crystal & symmetry & method & distance from In to its farthest first-shell neighbor [Å] \\
\hline
In$_{2}$SnGeGa$_{2}$Se$_{6}$ & Amm2 & r2SCAN & 3.205 \\